DFT results

According to DFT (r2SCAN), NiIr3 (space group Cmmm) has a D(E_F) of 0.92 per eV per atom.
According to r²SCAN+rVV10, C4H10CuN12 (space group P21/c) has a mean Bader charge on copper atoms of 1.12 e, a mean Bader charge on carbon atoms of 0.93 e, a mean Bader charge on nitrogen atoms of -0.59 e and a mean Bader charge on hydrogen atoms of 0.22 e.
According to r²SCAN+rVV10 with HSE06 band edges, S on F's site in Te2O3F2 (space group P-1) (site 2i at 0.18 0.46 0.71, in the growth that favours it most) (remark: further charges may be stable) has an energy of defect formation with the Fermi level at the gap centre of 1.90 eV.
At the DFT (r2SCAN) level, GdScSi (space group I4/mmm) shows a modulus of rigidity of 52.4 GPa and an E-modulus of 128 GPa.